compound; symmetry; method; result
SrAg₄Ga₂; P4₂/mnm; r²SCAN; "permittivity at 633 nm (ε1) -11; permittivity at 633 nm (ε2) 16"
Yb₂Pd₆In₁₃; C2/m; r²SCAN; "permittivity at 633 nm (ε1) -11; permittivity at 633 nm (ε2) 24"
Zr₂TiPd₄P₄; Pm; r²SCAN; "permittivity at 633 nm (ε1) 6.1; permittivity at 633 nm (ε2) 24"
Ca₂Os₃B₅; C2; r²SCAN; "permittivity at 633 nm (ε1) 9.6; permittivity at 633 nm (ε2) 11"
Ca₂La₂Pd₃; R-3m; r²SCAN; "permittivity at 633 nm (ε1) -4.8; permittivity at 633 nm (ε2) 13"
YScPt₂Ga₂; P-3m1; r²SCAN; "permittivity at 633 nm (ε1) -0.63; permittivity at 633 nm (ε2) 9.3"
Y₂Pt₈As; Amm2; r²SCAN; "permittivity at 633 nm (ε1) -6.0; permittivity at 633 nm (ε2) 22"
MgTi₂In₃; P4/mmm; r²SCAN; "permittivity at 633 nm (ε1) 6.1; permittivity at 633 nm (ε2) 28"
LaRh₂P₂; P4/nmm; r²SCAN; permittivity at 633 nm (ε2) 17
CaIr2As2; P4/nmm; r²SCAN; "permittivity at 633 nm (ε1) -2.5; permittivity at 633 nm (ε2) 17"
TaWRh₆; P4/mmm; r²SCAN; "permittivity at 633 nm (ε1) 9.9; permittivity at 633 nm (ε2) 44"
Sc₂HfNiIr₂Al₃; Amm2; r²SCAN; "permittivity at 633 nm (ε1) 1.5; permittivity at 633 nm (ε2) 18"
Pd₇AuGa₂; I4/mmm; r²SCAN; "permittivity at 633 nm (ε1) -5.2; permittivity at 633 nm (ε2) 17"
V12P7; P-6; r²SCAN; "permittivity at 633 nm (ε1) -3.5; permittivity at 633 nm (ε2) 28"
CaRu₂GeP; I4mm; r²SCAN; "permittivity at 633 nm (ε1) 8.4; permittivity at 633 nm (ε2) 15"
Ta₆Nb; R-3; r²SCAN; "permittivity at 633 nm (ε1) -4.1; permittivity at 633 nm (ε2) 7.1"
Au₂InGa₂; P2₁/m; r²SCAN; "permittivity at 633 nm (ε1) -19; permittivity at 633 nm (ε2) 27"
Zr2ZnP; P21/m; r²SCAN; "permittivity at 633 nm (ε1) 4.6; permittivity at 633 nm (ε2) 17"
Y₄SiS₃; Pm-3m; r²SCAN; "permittivity at 633 nm (ε1) 0.45; permittivity at 633 nm (ε2) 6.0"
HfTi₂Al; Cmcm; r²SCAN; "permittivity at 633 nm (ε1) 3.2; permittivity at 633 nm (ε2) 23"
ScMgPtAg; F-43m; r²SCAN; "permittivity at 633 nm (ε1) -4.3; permittivity at 633 nm (ε2) 7.9"
Sc5MgAs6; C2/m; r²SCAN; "permittivity at 633 nm (ε1) 6.4; permittivity at 633 nm (ε2) 12"
MgCoGa; Pmmm; r²SCAN; "permittivity at 633 nm (ε1) -3.5; permittivity at 633 nm (ε2) 19"
Y2Sc3Ru2; C2/m; r²SCAN; "permittivity at 633 nm (ε1) 3.5; permittivity at 633 nm (ε2) 21"